{"formula": "K4Sc3PaS8", "sg": "#166", "xc": "DFT-r2SCAN", "energy above hull [meV/atom]": 31, "cohesive energy [eV/atom]": 4.79, "states at Fermi level [per eV per atom]": 0.58, "unenhanced Sommerfeld coefficient [mJ/(mol K²)]": 21.8, "density [g/cm³]": 3.37, "formation energy with spin-orbit coupling [eV/atom]": -1.945}
{"formula": "Y2HfNiCu2Al3", "sg": "#38", "xc": "DFT-r2SCAN", "energy above hull [meV/atom]": 43, "cohesive energy [eV/atom]": 4.71, "states at Fermi level [per eV per atom]": 0.67, "unenhanced Sommerfeld coefficient [mJ/(mol K²)]": 14.22, "density [g/cm³]": 6.47, "formation energy with spin-orbit coupling [eV/atom]": -0.504}